Calculated properties

Formula, Symmetry, Method, Remark, Result
CuPt-ordered In₀.₅Ga₀.₅P, -, DFT-HSE06, -, "conventional cell volume (hexagonal axes, 12 atoms) 276.0 Å³; volume per atom 23.00 Å³"
Mg2 O8 Sn3, C2/m, MACE-MPA-0+D3(BJ) (machine-learned potential), -, cell volume (26 atoms) 327.4 Å³; volume per atom 12.59 Å³
RbCrSe2O8, P-3, vdW-DF2, -, unit cell volume 192.4 Å³; number of atoms in the cell 12
Mn4Pd2Ge3, Amm2, DFT-r2SCAN, -, unit-cell volume 278.6 Å³; number of atoms in the cell 18
As2 Ba1 Nb2 O11, R3̄m, DFT-r2SCAN, -, "unit cell volume (hexagonal axes, Z = 3) 747.4 Å³; volume per atom 15.57 Å³"
Mo1 S2 Ta1 Te2, P6̄m2, DFT (LDA), -, volume of the unit cell 121.6 Å³; number of atoms in the cell 6
Cu1 Gd2 O14 S2 Te2, P1̄, DFT-r2SCAN, -, cell volume (21 atoms) 286.2 Å³
TiWAl4, Amm2, DFT-PBEsol, -, unit-cell volume 182.2 Å³; number of atoms in the cell 12; volume per atom 15.18 Å³
Br6 Ge1 Sr1, Fm3̄m, SevenNet-0 (machine-learned potential), -, cell volume V 1423 Å³; number of atoms in the cell 32; volume per atom 44.46 Å³
Ag1 Bi16 In1 Lu14 O48, P1, r2SCANh, -, unit cell volume 1226 Å³; number of atoms in the cell 80
H4 K1 Na1 Pd1, I4̄m2, DFT-r2SCAN, -, unit cell volume 224.4 Å³; number of atoms in the cell 14; volume per atom 16.03 Å³
sulfur, P3₁21, DFT-PBE, doubtful: it relaxed to a cell whose proportions differ from the given one's by over 8%, unit cell volume (3 atoms) 98.55 Å³
strontium hafnate, Amm2, DFT-PBE, -, volume of the unit cell 143.8 Å³; number of formula units Z 2; volume per atom 14.38 Å³
Ba2Pt6InSi, C2/m, DFT-r2SCAN, -, unit cell volume (20 atoms) 450.6 Å³
As1 In4 N3, P4̄3m, GFN1-xTB (tight binding), -, cell volume 155.5 Å³; number of formula units Z 1
L12 titanium trialuminide, -, DFT (LDA), -, cell volume V 59.61 Å³; number of formula units Z 1
ordered SrTa₀.₅Nb₀.₅NO₂, I4, DFT-HSE06, -, conventional cell volume 265.4 Å³; number of atoms in the cell 20
indium monotelluride, Fm3̄m, DFT-HSE06, -, volume of the conventional unit cell 240.9 Å³; number of atoms in the cell 8
Pt1 S2 Se2 Te1, P1, HSE06+D3(BJ), -, cell volume V (6 atoms) 129.5 Å³
Ag3Cu2, P4/nmm, EAM (force field), -, unit-cell volume 152.9 Å³; number of atoms in the cell 10
C1 In2 S1, P3m1, PBEsol+D3(BJ), -, cell volume (Z = 1) 80.12 Å³
Ba1 Bi1 Sr1, Imm2, DFT-PBE, -, unit-cell volume (Z = 4) 519.9 Å³; volume per atom 43.33 Å³
In2 N5 Sc2 Y1, R3̄m, DFT-r2SCAN, -, "cell volume V (hexagonal axes, Z = 3) 375.3 Å³"
CaAuZn2Sn, I4mm, DFT-r2SCAN, -, volume of the unit cell 214.2 Å³; number of atoms in the cell 10
Hg4 S4 Sn1 Te1, R3m, DFT-r2SCAN, -, unit-cell volume (hexagonal axes) 689.8 Å³; number of formula units Z 3
C14 CrBe₂, -, DFT-r2SCAN, -, unit cell volume 113.8 Å³; number of atoms in the cell 12; volume per atom 9.480 Å³
Hf1 N6 Nb4 Ta1, Pm, DFT-r2SCAN, -, unit cell volume 129.5 Å³; number of formula units Z 1
Al1 N6 Sc2 Y3, P4/mmm, PET-MAD-S 1.6 (machine-learned potential), -, unit cell volume (12 atoms) 153.5 Å³
SmReB2, Pnma, DFT-r2SCAN, -, unit cell volume (Z = 4) 209.6 Å³; volume per atom 13.10 Å³
orthorhombic tridymite (silica), C222₁, DFT-PBE, -, volume of the conventional unit cell (24 atoms) 376.8 Å³
Cr6 Li1 Na2 O13, C2/m, PBE+U, -, unit cell volume 500.7 Å³; number of atoms in the cell 44; volume per atom 11.38 Å³
Cd1 Pb1 Se2, R3̄m, TPSS, -, unit-cell volume (hexagonal axes) 315.3 Å³; number of formula units Z 3